Calculated properties

DFT (r2SCAN) predicts that CaLa₂S₄ [I4̄2d, no. 122] has an effective longitudinal optical phonon frequency of 36 meV.
r2SCAN+rVV10 and r2SCAN predicts that RbS₂Sm [R3̄m, no. 166] has an effective longitudinal optical phonon frequency of 34 meV.
r2SCAN+rVV10 and r2SCAN gives Sr3Te2Se [P-3m1] an effective longitudinal optical phonon frequency of 22 meV.
DFT (r2SCAN) predicts that Ba2V2O7 [P-1] has an effective longitudinal optical phonon frequency of 39 meV.
DFT (r2SCAN) gives Zr2N2S [P63/mmc] an effective longitudinal optical phonon frequency of 68 meV.
r2SCAN+rVV10 and r2SCAN predicts that S₂W [P6̄m2, no. 187] has an effective longitudinal optical phonon frequency of 45 meV.
DFT (r2SCAN) gives ordered GaSb₀.₁₂₅As₀.₈₇₅ [F4̄3m, no. 216] an effective longitudinal optical phonon frequency of 34 meV.
r2SCAN+rVV10 and r2SCAN gives AlBa₂S₅Sc [Cmc2₁, no. 36] an effective longitudinal optical phonon frequency of 33 meV.